First-principles data

DFT-r2SCAN run on Ru7B3 (#186) finished: unit-cell volume (20 atoms) = 226.6 Å³
SevenNet-0 (machine-learned potential) run on ordered GaP0.5As0.5 (#156) finished: unit cell volume = 266.5 Å³, number of atoms in the cell = 12
DFT-r2SCAN run on CsAgS (P63/mmc) finished: volume of the unit cell (Z = 2) = 177.5 Å³
DFT-r2SCAN run on NaLu5C2O4 (#12) finished: unit cell volume = 326.4 Å³, number of atoms in the cell = 24, volume per atom = 13.60 Å³
DFT-r2SCAN run on Cs2Mo3O9(TeO3) (#173) finished: volume of the unit cell = 587.2 Å³, number of formula units Z = 2
rev-vdW-DF2 run on HfTiSnS6 (R-3) finished: cell volume V (hexagonal axes, 54 atoms) = 1166 Å³
DFT-PBEsol run on Sr2CoCuP2 (#187) finished: volume of the conventional unit cell (6 atoms) = 117.2 Å³, volume per atom = 19.54 Å³
vdW-DF-cx run on MgNi3C (#221) finished: volume of the conventional unit cell = 54.25 Å³, number of atoms in the cell = 5
OFR2 run on B2 RuAl (#221) finished: unit cell volume (2 atoms) = 26.37 Å³
DFT-r2SCAN run on Mg5Pt2Bi2 (#64) finished: unit cell volume = 785.2 Å³, number of formula units Z = 4
r²SCAN+U run on CdV4O10 (#2) finished: unit cell volume (30 atoms) = 371.1 Å³
TPSS run on Ca4GeTe4S (#79) finished: conventional cell volume (20 atoms) = 603.4 Å³
DFT-r2SCAN run on Cu7Ge (#225) finished: cell volume (32 atoms) = 379.9 Å³
DFT-PBEsol run on MnSn (#191) finished: unit cell volume = 107.4 Å³, number of formula units Z = 3
PET-OMat-S (machine-learned potential) run on SrCa5Pt3Li3 (Cm) finished: volume of the conventional unit cell (Z = 2) = 684.7 Å³, volume per atom = 28.53 Å³
PET-OMat-S (machine-learned potential) run on Mn2OSe (I-42d) (remark: not the ground state) finished: cell volume = 312.2 Å³, number of atoms in the cell = 16